Computed values

formula  symmetry  functional  result
TlCu(SO4)(OH)  P2_1/m  r2SCAN+U+rVV10  mean Bader atomic volume of thallium 28.4 Å³; mean Bader atomic volume of copper 9.2 Å³; mean Bader atomic volume of hydrogen 1.8 Å³; mean Bader atomic volume of sulfur 3.5 Å³; mean Bader atomic volume of oxygen 13.9 Å³
YZrRhCu  F-43m  DFT (r2SCAN)  mean Bader atomic volume of yttrium 14.4 Å³; mean Bader atomic volume of zirconium 15.7 Å³; mean Bader atomic volume of rhodium 26.1 Å³; mean Bader atomic volume of copper 19.3 Å³
CaGd2O4  Fd-3m  DFT (r2SCAN)  mean Bader atomic volume of calcium 14.7 Å³; mean Bader atomic volume of gadolinium 14.7 Å³; mean Bader atomic volume of oxygen 17.8 Å³
K2CrH5  P4/mmm  DFT (r2SCAN)  mean Bader atomic volume of potassium 21.3 Å³; mean Bader atomic volume of chromium 11.2 Å³; mean Bader atomic volume of hydrogen 12.4 Å³
ReHCl6  P-1  r2SCAN+rVV10  mean Bader atomic volume of rhenium 12.5 Å³; mean Bader atomic volume of hydrogen 2.5 Å³; mean Bader atomic volume of chlorine 27.3 Å³
TiIr2Al8  Immm  DFT (r2SCAN)  mean Bader atomic volume of titanium 12.4 Å³; mean Bader atomic volume of iridium 36.9 Å³; mean Bader atomic volume of aluminum 10.3 Å³
NaYCdF6  P3  DFT (r2SCAN)  mean Bader atomic volume of sodium 8.3 Å³; mean Bader atomic volume of yttrium 11.4 Å³; mean Bader atomic volume of cadmium 12.9 Å³; mean Bader atomic volume of fluorine 12.5 Å³
NaTlBeI4  P2_1/m  r2SCAN+rVV10  mean Bader atomic volume of sodium 10.8 Å³; mean Bader atomic volume of thallium 32.6 Å³; mean Bader atomic volume of beryllium 2.7 Å³; mean Bader atomic volume of iodine 49.7 Å³
Sc4Rh2Pd3  P-3m1  DFT (r2SCAN)  mean Bader atomic volume of scandium 10.4 Å³; mean Bader atomic volume of rhodium 22.9 Å³; mean Bader atomic volume of palladium 21.5 Å³
Sr2AuAl7  P4mm  DFT (r2SCAN)  mean Bader atomic volume of strontium 19.1 Å³; mean Bader atomic volume of gold 37.0 Å³; mean Bader atomic volume of aluminum 20.2 Å³
La5AgZn4  P4/mmm  DFT (r2SCAN)  mean Bader atomic volume of lanthanum 25.6 Å³; mean Bader atomic volume of silver 30.4 Å³; mean Bader atomic volume of zinc 27.1 Å³
CaAgSn2Se4  P2/m  r2SCAN+rVV10  mean Bader atomic volume of silver 20.6 Å³; mean Bader atomic volume of calcium 13.4 Å³; mean Bader atomic volume of tin 21.6 Å³; mean Bader atomic volume of selenium 30.3 Å³
Rh2SiAs  Pmn2_1  DFT (r2SCAN)  mean Bader atomic volume of rhodium 16.1 Å³; mean Bader atomic volume of silicon 11.4 Å³; mean Bader atomic volume of arsenic 15.2 Å³
MgMnVS4  Imm2  DFT (r2SCAN)  mean Bader atomic volume of magnesium 6.4 Å³; mean Bader atomic volume of manganese 10.2 Å³; mean Bader atomic volume of vanadium 9.8 Å³; mean Bader atomic volume of sulfur 27.0 Å³
In3SeBr7  P3m1  r2SCAN+rVV10  mean Bader atomic volume of indium 15.6 Å³; mean Bader atomic volume of selenium 32.5 Å³; mean Bader atomic volume of bromine 35.3 Å³
Sc8RhGa3  P63mc  DFT (r2SCAN)  mean Bader atomic volume of scandium 13.3 Å³; mean Bader atomic volume of rhodium 36.4 Å³; mean Bader atomic volume of gallium 34.3 Å³